DFT results

When cubic VCr₃ (Fm-3m, #225) is calculated with SCAN, the mean atomic volume is 11.5 Å³/atom.
When tetragonal Ac₂Ti₂As₂O₃ (I4/mmm, #139) is calculated with r²SCAN (remark: the magnetic order is undecided), the net magnetization is 0.16 μB/atom.
We ran r²SCAN on tetragonal La₂MgZn₂ (P4/mbm, #127) and found that its net magnetization is 0.26 μB/atom.
We ran r²SCAN on tetragonal NiAg (I4₁/amd, #141) (remark: doubtful: it includes the strain energy of another functional's geometry) and found that its ΔH_f is 0.33 eV per atom.
In the lab, Ni3V2O8 (Cmce) shows a density of 4.86 g/cm³ (powder, X-ray density, X-ray and neutron diffraction). We ran r2SCAN+rVV10 on orthorhombic Ni₃V₂O₈ (Cmce, #64) and found that its theoretical density is 4.98 g/cm^3 and its cohesive energy is 5.65 eV per atom.
We ran r2SCAN+rVV10 on orthorhombic K₄PdP₂Br₂ (Cmcm, #63) and found that its theoretical density is 3.12 g/cm^3 and its cohesive energy is 3.19 eV per atom.
We ran derived from harmonic phonons (r2SCAN+U, with PBE+U's Born charges) on CoAs2O6 (P-31m) and found that its C_V/V (r2SCAN+U, harmonic, T = 298 K) is 2.84 MJ/(m³·K).
We ran PET-OMAD-S (machine-learned potential) on tetragonal InBSb₂ (P-4m2, #115) (remark: without LO-TO splitting) and found that its highest-frequency Γ mode without LO–TO splitting is 490 cm⁻¹.